Calculated properties

Calculations on a zirconium dopant on a barium site (Zr$_{\mathrm{Ba}}$) in tetragonal BaTiO$_{3}$ in P4mm, tetragonal with DD-RSH-CAM (remark: further charges may be stable; By its imaginary polar vibration the perfect crystal would distort at 0 K, and these numbers are for the undistorted form) yield a (+2/+1) level relative to the valence band maximum of 3.36 eV.
With HSE, we obtain for the selenium self-interstitial (Se$_{\mathrm{i}}$) in Rb$_{2}$CuTaSe$_{4}$ in Fddd, orthorhombic a (+1/0) level relative to the valence band maximum of 0.21 eV, a (+1/0) level's depth below the conduction band minimum of 2.69 eV, a (0/−1) level relative to the valence band maximum of 2.44 eV and a (0/−1) level's depth below the conduction band minimum of 0.47 eV.
Calculations on the nitrogen vacancy (V$_{\mathrm{N}}$) in Si$_{2}$(CN$_{2}$)N$_{2}$ in Aea2, orthorhombic (8b site (0.03, 0.09, 0.06)) with DD-RSH-CAM (remark: further charges may be stable) yield a (+1/0) level relative to the valence band maximum of 3.90 eV, a (+1/0) level's depth below the conduction band minimum of 3.56 eV, a (0/−1) level relative to the valence band maximum of 5.00 eV and a (0/−1) level's depth below the conduction band minimum of 2.46 eV.
With r2SCAN+rVV10 with HSE06 band edges, we obtain for Nd on Sr's site in rock-salt SrSe in Fm-3m (remark: further charges may be stable; 4f levels left out) a (+1/0) level relative to the valence band maximum of 3.02 eV and a (+1/0) level's depth below the conduction band minimum of 0.05 eV.
With HSE, we obtain for B vacancy in Tb3WO6(BO3) in P63 (remark: 4f levels left out) a (−1/−3) level relative to the valence band maximum of 2.79 eV and a (−1/−3) level's depth below the conduction band minimum of 2.07 eV.
With HSE, we obtain for a nitrogen-on-aluminum antisite (N$_{\mathrm{Al}}$) in Ga$_{3}$AlN$_{4}$ in Pm, monoclinic a (+2/+1) level relative to the valence band maximum of 0.75 eV, a (+2/+1) level's depth below the conduction band minimum of 2.96 eV, a (+1/0) level relative to the valence band maximum of 1.91 eV, a (+1/0) level's depth below the conduction band minimum of 1.81 eV, a (0/−1) level relative to the valence band maximum of 2.22 eV and a (0/−1) level's depth below the conduction band minimum of 1.50 eV.
With HSE, we obtain for interstitial H in BaGe2As2 in P42mc a (+1/−1) level relative to the valence band maximum of 0.53 eV and a (+1/−1) level's depth below the conduction band minimum of 0.17 eV.
With HSE, we obtain for Al on Sn's site in AgCuZnSnTe4 in I-4 a (0/−1) level relative to the valence band maximum of 0.06 eV and a (0/−1) level's depth below the conduction band minimum of 0.38 eV.
Calculations on a nickel dopant on a uranium site (Ni$_{\mathrm{U}}$) in Na$_{4}$CdU$_{3}$N$_{8}$ in R$\bar{3}$m, rhombohedral with HSE yield a (+3/+1) level relative to the valence band maximum of 0.16 eV and a (+3/+1) level's depth below the conduction band minimum of 2.11 eV.
Calculations on a potassium dopant on a barium site (K$_{\mathrm{Ba}}$) in BaAl$_{2}$Te$_{4}$ in P4/nbm, tetragonal with HSE (remark: further charges may be stable) yield a (0/−1) level relative to the valence band maximum of 0.09 eV and a (0/−1) level's depth below the conduction band minimum of 2.17 eV.
With HSE, we obtain for a magnesium dopant on an aluminum site (Mg$_{\mathrm{Al}}$) in BaAl(BO$_{3}$)F$_{2}$ in P$\bar{6}$2c, hexagonal a (0/−1) level relative to the valence band maximum of 1.21 eV and a (0/−1) level's depth below the conduction band minimum of 7.09 eV.
Calculations on the complex formed by an iron dopant on a gallium site and a sulfur dopant on a nitrogen site (Fe$_{\mathrm{Ga}}$–S$_{\mathrm{N}}$) in GaN with r²SCAN yield a (+1/0) level relative to the valence band maximum of 1.59 eV.
With HSE, we obtain for B on C's site next to vanadium (V, which isn't a vacancy) on Si's site in 4H-SiC in P63mc (remark: at or just beyond a band edge in HSE06) a (+1/0) level relative to the valence band maximum of -0.05 eV and a (+1/0) level's depth below the conduction band minimum of 3.19 eV.
Calculations on lithium in an interstitial position (Li$_{\mathrm{i}}$) in wurtzite BP in P6$_{3}$mc, hexagonal with r2SCAN with HSE06 band edges yield a (+1/0) level relative to the valence band maximum of 1.65 eV and a (+1/0) level's depth below the conduction band minimum of 0.06 eV.
Calculations on the complex formed by a nitrogen dopant on an oxygen site and the gallium self-interstitial (N$_{\mathrm{O}}$–Ga$_{\mathrm{i}}$) in beta-Ga$_{2}$O$_{3}$ in C2/m, monoclinic with PBE0 (remark: N_O–Ga_i(+4) may not be converged) yield a (+4/+2) level relative to the valence band maximum of 1.03 eV.
With r2SCAN+rVV10 with HSE06 band edges, we obtain for an aluminum dopant on a magnesium site (Al$_{\mathrm{Mg}}$) in SrMg$_{2}$Bi$_{2}$ in P$\bar{3}$m1, trigonal a (+1/0) level relative to the valence band maximum of 0.96 eV and a (+1/0) level's depth below the conduction band minimum of 0.16 eV.
With r²SCAN, we obtain for the complex formed by a carbon dopant on a nitrogen site and a zinc dopant on an aluminum site (C$_{\mathrm{N}}$–Zn$_{\mathrm{Al}}$) in AlN (remark: C_N–Zn_Al(+3) has rearranged away from the named sites) a (+3/0) level relative to the valence band maximum of 0.40 eV.
With r2SCAN with HSE06 band edges, we obtain for a lithium dopant on a cadmium site (Li$_{\mathrm{Cd}}$) in CdGa$_{4}$As$_{4}$S in R3m, rhombohedral a (0/−1) level relative to the valence band maximum of 0.04 eV and a (0/−1) level's depth below the conduction band minimum of 1.20 eV.
Calculations on Al on Hf's site in Ca6HfO8 in Fm-3m with r2SCAN with HSE06 band edges yield a (0/−1) level relative to the valence band maximum of 1.53 eV and a (0/−1) level's depth below the conduction band minimum of 4.32 eV.
Calculations on a fluorine dopant on a sulfur site (F$_{\mathrm{S}}$) in Ge$_{2}$SiS$_{4}$ in P2$_{1}$/c, monoclinic (atomic position 4e: 0.25, 0.54, 0.41) with HSE (remark: further charges may be stable) yield a (+1/−1) level relative to the valence band maximum of 2.06 eV and a (+1/−1) level's depth below the conduction band minimum of 0.98 eV.
With r2SCAN+rVV10 with HSE06 band edges, we obtain for a lithium dopant on a cadmium site (Li$_{\mathrm{Cd}}$) in CdZn$_{2}$Te$_{3}$ in Cc, monoclinic a (0/−1) level relative to the valence band maximum of 0.06 eV and a (0/−1) level's depth below the conduction band minimum of 1.96 eV.
Calculations on a fluorine dopant on an oxygen site (F$_{\mathrm{O}}$) in La$_{2}$Ti$_{2}$O$_{7}$ in P2$_{1}$, monoclinic (at (0.4, 0.76, 0.06), Wyckoff 2a) with HSE (remark: further charges may be stable) yield a (+1/0) level relative to the valence band maximum of 4.01 eV and a (+1/0) level's depth below the conduction band minimum of 0.55 eV.
Calculations on the fluorine self-interstitial (F$_{\mathrm{i}}$) in ZnAu$_{2}$F$_{8}$ in P2$_{1}$/c, monoclinic with HSE yield a (+1/0) level relative to the valence band maximum of 1.04 eV, a (+1/0) level's depth below the conduction band minimum of 2.88 eV, a (0/−1) level relative to the valence band maximum of 2.03 eV and a (0/−1) level's depth below the conduction band minimum of 1.89 eV.
With r2SCAN with HSE06 band edges, we obtain for the oxygen self-interstitial (O$_{\mathrm{i}}$) in CaH$_{2}$P$_{2}$O$_{7}$ in C2/c, monoclinic a (−1/−2) level relative to the valence band maximum of 3.08 eV and a (−1/−2) level's depth below the conduction band minimum of 4.62 eV.